* PdRhTe2I2 (C2/m): r2SCAN+rVV10 unit-cell volume 701.5 Å³, number of atoms in the cell 24
* Fe3Sn (Pm-3m): r²SCAN unit-cell volume (Z = 1) 55.96 Å³
* LaAl3AmO7 (P21): r²SCAN unit-cell volume 326.6 Å³, number of atoms in the cell 24
* ordered FeGe0.25Si0.75 (R3): PBE unit-cell volume (hexagonal axes, 24 atoms) 273.4 Å³, volume per atom 11.39 Å³
* CrSbS3 (Pnma): PBE unit-cell volume (20 atoms) 414.2 Å³
* Cu2Pd5 (C2/m): MACE-MPA-0 (machine-learned potential) unit-cell volume 204.4 Å³, number of atoms in the cell 14
* pentlandite Co9S8: r²SCAN unit-cell volume (Z = 4) 916.6 Å³, volume per atom 13.48 Å³
* ReMoO6 (P4mm): SevenNet-l3i5 (machine-learned potential) unit-cell volume 111.8 Å³, number of atoms in the cell 8, volume per atom 13.97 Å³
* Li5Si2As4 (C2/m): r²SCAN unit-cell volume (Z = 2) 408.8 Å³
* BaInN (P4/nmm): PBEsol unit-cell volume (Z = 2) 138.5 Å³
* CdSnSe2 (P4mm): r2SCAN+rVV10 unit-cell volume (Z = 1) 108.9 Å³, volume per atom 27.21 Å³
* NaBiTe2 (R-3m): r2SCAN+rVV10 unit-cell volume (hexagonal axes, 12 atoms) 387.7 Å³
* BeAg2TiSe4 (I-4): HISS+SOC unit-cell volume 372.7 Å³, number of atoms in the cell 16
* TaNiSi (F-43m): PBEsol unit-cell volume (Z = 4) 176.6 Å³
* Sr3Mg9Ag2 (Immm): r²SCAN unit-cell volume 776.2 Å³, number of atoms in the cell 28
* CsLiH2 (Cmce): r²SCAN unit-cell volume 623.0 Å³, number of formula units Z 8, volume per atom 19.47 Å³